First-principles data

- Tl3Sr2UTe6 (C2/m, no. 12): r2SCAN+rVV10 number of electrons in occupied 5s states per Te atom 1.7, tellurium 5s band centre (filled states only, valence band top at zero) -10.10 eV, number of electrons in occupied 5p states per Te atom 4.6, tellurium 5p band centre (filled states only, valence band top at zero) -1.56 eV
- Mg2Zr3NiIr2Al (Amm2, no. 38): r²SCAN number of electrons in occupied 4d states per Zr atom 3.2, zirconium 4d band centre (filled states only, Fermi level at zero) -2.44 eV, number of electrons in occupied 3d states per Ni atom 9.0, nickel 3d band centre (filled states only, Fermi level at zero) -2.01 eV, number of electrons in occupied 5d states per Ir atom 8.1, iridium 5d band centre (filled states only, Fermi level at zero) -3.10 eV
- Ca2RhZn2 (Immm): r²SCAN number of electrons in occupied 4d states per Rh atom 9.0, rhodium 4d band centre (filled states only, Fermi level at zero) -1.88 eV, number of electrons in occupied 3d states per Zn atom 10, zinc 3d band centre (filled states only, Fermi level at zero) -7.30 eV
- Sr2YCu2AlO7 (Ima2, no. 46): r2SCAN+U number of electrons in occupied 2p states per O atom 5.2, oxygen 2p band centre (filled states only, valence band top at zero) -2.57 eV
- K2CeUTe4 (P2/m, no. 10): r2SCAN+rVV10 number of electrons in occupied 5f states per U atom 3.2, uranium 5f band centre (filled states only, valence band top at zero) -0.19 eV, number of electrons in occupied 5s states per Te atom 1.7, tellurium 5s band centre (filled states only, valence band top at zero) -11.05 eV, number of electrons in occupied 5p states per Te atom 4.7, tellurium 5p band centre (filled states only, valence band top at zero) -2.65 eV
- C12H10Cl2N6S2Zn (C2/c, no. 15): r2SCAN+rVV10 number of electrons in occupied 3d states per Zn atom 10, zinc 3d band centre (filled states only, valence band top at zero) -5.65 eV, number of electrons in occupied 2p states per C atom 2.7, carbon 2p band centre (filled states only, valence band top at zero) -5.18 eV, number of electrons in occupied 2p states per N atom 3.8, nitrogen 2p band centre (filled states only, valence band top at zero) -4.85 eV
- Mg2Au8Sb (C2/m, no. 12): r²SCAN number of electrons in occupied 5d states per Au atom 9.8, gold 5d band centre (filled states only, Fermi level at zero) -4.64 eV, number of electrons in occupied 5s states per Sb atom 1.9, antimony 5s band centre (filled states only, Fermi level at zero) -9.32 eV, number of electrons in occupied 5p states per Sb atom 3.5, antimony 5p band centre (filled states only, Fermi level at zero) -4.03 eV
- SrIrPdAl2 (P4/nmm, no. 129): r²SCAN number of electrons in occupied 5d states per Ir atom 8.4, iridium 5d band centre (filled states only, Fermi level at zero) -2.59 eV, number of electrons in occupied 4d states per Pd atom 9.4, palladium 4d band centre (filled states only, Fermi level at zero) -3.66 eV, number of electrons in occupied 3p states per Al atom 2.1, aluminum 3p band centre (filled states only, Fermi level at zero) -3.14 eV
- IrPdSb (P21/m, no. 11): r²SCAN number of electrons in occupied 5p states per Sb atom 3.2, antimony 5p band centre (filled states only, Fermi level at zero) -4.70 eV
- Sr2LaIn3 (Cmmm, no. 65): r²SCAN number of electrons in occupied 5d states per La atom 2.2, lanthanum 5d band centre (filled states only, Fermi level at zero) -1.90 eV, number of electrons in occupied 4f states per La atom 0.1, lanthanum 4f band centre (filled states only, Fermi level at zero) -0.96 eV, number of electrons in occupied 5s states per In atom 1.5, indium 5s band centre (filled states only, Fermi level at zero) -5.28 eV
- Ra2GaHP4O14 (P-1): r²SCAN number of electrons in occupied 4s states per Ga atom 0.5, gallium 4s band centre (filled states only, valence band top at zero) -7.30 eV, number of electrons in occupied 4p states per Ga atom 0.8, gallium 4p band centre (filled states only, valence band top at zero) -5.25 eV, number of electrons in occupied 1s states per H atom 0.4, hydrogen 1s band centre (filled states only, valence band top at zero) -8.05 eV
- BaGa2Cl8 (P2/c): r2SCAN+rVV10 number of electrons in occupied 5p states per Ba atom 6.0, barium 5p band centre (filled states only, valence band top at zero) -10.53 eV, number of electrons in occupied 4s states per Ga atom 0.8, gallium 4s band centre (filled states only, valence band top at zero) -7.51 eV, number of electrons in occupied 4p states per Ga atom 1.5, number of electrons in occupied 3p states per Cl atom 5.5
- Sr4Fe3O10 (P-1, no. 2): r2SCAN+U number of electrons in occupied 3d states per Fe atom 5.7, iron 3d band centre (filled states only, valence band top at zero) -5.77 eV, number of electrons in occupied 2p states per O atom 5.1, oxygen 2p band centre (filled states only, valence band top at zero) -2.52 eV
- mückeite (BiCuNiS3): r²SCAN number of electrons in occupied 6s states per Bi atom 1.9, bismuth 6s band centre (filled states only, valence band top at zero) -10.81 eV, number of electrons in occupied 6p states per Bi atom 2.4, number of electrons in occupied 3d states per Cu atom 9.7, copper 3d band centre (filled states only, valence band top at zero) -2.13 eV, number of electrons in occupied 3d states per Ni atom 8.7
- GaBr2F (Pnna): r2SCAN+rVV10 number of electrons in occupied 2p states per F atom 5.5, fluorine 2p band centre (filled states only, valence band top at zero) -4.99 eV
- V3Pd13 (Amm2, no. 38): r²SCAN number of electrons in occupied 3d states per V atom 3.6, vanadium 3d band centre (filled states only, Fermi level at zero) -2.03 eV, number of electrons in occupied 4d states per Pd atom 9.3, palladium 4d band centre (filled states only, Fermi level at zero) -2.95 eV